First-principles data

(001) monoclinic InPt2Sr2 surface [C2/c], terminated by half a plane of In over Sr by r²SCAN => E_vac − E_F 2.87 eV
(10-10) hexagonal Mg15Si surface [P-6m2], terminated by 4 Mg over 4 Mg and Mg3Si by r²SCAN => E_vac − E_F 3.69 eV
(014) orthorhombic TaYN2 surface [Pnma] by r²SCAN => E_vac − E_F 3.48 eV
orthorhombic ScC (scandium monocarbide) [Pnma], (001)-oriented surface by r²SCAN => E_vac − E_F 3.46 eV
Cu5Sn2S7 [C2], (20-1) surface, ending in half a plane of Cu over S by r²SCAN => E_vac − E_F 5.55 eV
(001) monoclinic Ir2Bi5O12 surface [C2/m], terminated by Bi over 2 O by r²SCAN => E_vac − E_F 3.26 eV
(10-10) hexagonal AlPtHf surface [P-62m], terminated by Hf over Pt by r²SCAN => E_vac − E_F 3.88 eV
(100) tetragonal AlHfRh2 surface [I4/mmm] by r²SCAN => E_vac − E_F 4.30 eV
(001) tetragonal Pd4NiSc5 surface [P4/mmm], terminated by Sc over Ni by r²SCAN => E_vac − E_F 3.48 eV
(0001) trigonal IrScCaO6 surface [P-31c], terminated by Ca over 3 O by r²SCAN => E_vac − E_F 5.71 eV
(001) tetragonal Ni4Ti2HfSb4 surface [I-42m], terminated by half a plane of Ni over Sb by r²SCAN => E_vac − E_F 4.01 eV
(10-11) trigonal Zr3CN2 surface [P-3m1], terminated by Zr over C by r²SCAN => E_vac − E_F 2.96 eV
inverse Heusler Mn2CoGa [F-43m], (110) surface, 4.0 Å film by PBEsol => E_vac − E_F 4.31 eV
(100) tetragonal NiCoTa surface [I4mm], film 6.2 angstroms in thickness by LDA => E_vac − E_F 4.12 eV
(0001) hexagonal La5Sb3Br surface [P63/mcm], terminated by half a plane of La2Br over La3Sb3 by r²SCAN+rVV10 => E_vac − E_F 2.54 eV
Zr5AlSn3 [P63/mcm], (0001) surface, ending in 2 Zr (out of Zr2Al) over Zr3Sn3 by r²SCAN => E_vac − E_F 3.00 eV